At the r2SCAN level, YCuMgSe3 (space group P21/m) shows an electron effective mass m* of 0.45 m_e.
According to LDA, CuAg3 (space group P-6m2) (remark: without LO-TO splitting) has a highest-frequency Γ mode without LO–TO splitting of 237 cm^-1.